Simulation summary

Mn2VNb (Pmma) was studied in r2SCAN, where its Nb 4d PDOS at EF (states/eV/Nb atom) equals 0.73, its V 3d PDOS at EF (states/eV/V atom) equals 0.38 and its Mn 3d PDOS at EF (states/eV/Mn atom) equals 0.55.
InNiCe (P-62m) was studied in r2SCAN, where its Ce 5d PDOS at EF (states/eV/Ce atom) equals 0.52, its Ce 4f PDOS at EF (states/eV/Ce atom) equals 2.79, its Ni 3d PDOS at EF (states/eV/Ni atom) equals 0.31, its In 5s PDOS at EF (states/eV/In atom) equals 0.027 and its In 5p PDOS at EF (states/eV/In atom) equals 0.43.
Within r2SCAN, RhRu2 (Cmcm) is found to have a Ru 4d PDOS at EF (states/eV/Ru atom) of 0.80 and a Rh 4d PDOS at EF (states/eV/Rh atom) of 0.74.
Within r2SCAN, Zr2IrSi2 (P4/mbm) is found to have a Zr 4d PDOS at EF (states/eV/Zr atom) of 0.73, an Ir 5d PDOS at EF (states/eV/Ir atom) of 0.42 and a Si 3p PDOS at EF (states/eV/Si atom) of 0.086.
Within r2SCAN, Al2Pd3La (P6/mmm) is found to have a La 5d PDOS at EF (states/eV/La atom) of 0.92, a La 4f PDOS at EF (states/eV/La atom) of 0.077, a Pd 4d PDOS at EF (states/eV/Pd atom) of 0.21 and an Al 3p PDOS at EF (states/eV/Al atom) of 0.33.
Within r2SCAN, In2NiMg2 (I4_1/amd) is found to have a Ni 3d PDOS at EF (states/eV/Ni atom) of 0.50, an In 5s PDOS at EF (states/eV/In atom) of 0.099 and an In 5p PDOS at EF (states/eV/In atom) of 0.56.
CuCrTiSe4 (Imma) was studied in r2SCAN, where its Cu 3d PDOS at EF (states/eV/Cu atom) equals 0.046, its Cr 3d PDOS at EF (states/eV/Cr atom) equals 0.017, its Ti 3d PDOS at EF (states/eV/Ti atom) equals 0.25 and its Se 4p PDOS at EF (states/eV/Se atom) equals 0.040.
Zr2Mo4Zn3C3 (C2/c) was studied in r2SCAN, where its Zr 4d PDOS at EF (states/eV/Zr atom) equals 0.56, its Mo 4d PDOS at EF (states/eV/Mo atom) equals 0.90, its Zn 3d PDOS at EF (states/eV/Zn atom) equals 0.019 and its C 2p PDOS at EF (states/eV/C atom) equals 0.094.
Ga4Zn3Ag (C2/m) was studied in r2SCAN, where its Ag 4d PDOS at EF (states/eV/Ag atom) equals 0.042, its Zn 3d PDOS at EF (states/eV/Zn atom) equals 0.009, its Ga 4s PDOS at EF (states/eV/Ga atom) equals 0.11 and its Ga 4p PDOS at EF (states/eV/Ga atom) equals 0.28.
Within r2SCAN, PtPdSr2N (P4/mmm) is found to have a Sr 4d PDOS at EF (states/eV/Sr atom) of 0.24, a Pd 4d PDOS at EF (states/eV/Pd atom) of 0.044, a Pt 5d PDOS at EF (states/eV/Pt atom) of 0.34 and a N 2p PDOS at EF (states/eV/N atom) of 0.34.
Within r2SCAN, YCoB4 (I4/mmm) is found to have an Y 4d PDOS at EF (states/eV/Y atom) of 0.17, a Co 3d PDOS at EF (states/eV/Co atom) of 0.74 and a B 2p PDOS at EF (states/eV/B atom) of 0.092.
Within r2SCAN, BiGa3Pt4Sr2 (P-4m2) is found to have a Sr 4d PDOS at EF (states/eV/Sr atom) of 0.29, a Pt 5d PDOS at EF (states/eV/Pt atom) of 0.27, a Ga 4s PDOS at EF (states/eV/Ga atom) of 0.076, a Ga 4p PDOS at EF (states/eV/Ga atom) of 0.35, a Bi 6s PDOS at EF (states/eV/Bi atom) of 0.038 and a Bi 6p PDOS at EF (states/eV/Bi atom) of 0.46.